First-principles data

| compound | method | theoretical band gap [eV] |
|---|---|---|
| baddeleyite-type ScOF | HSE06 | 6.40 |